{"compound": "Ba2Ag3Al5", "space_group": "Ibam, orthorhombic", "method": "r2SCAN", "ΔH_f [eV/atom]": -0.24}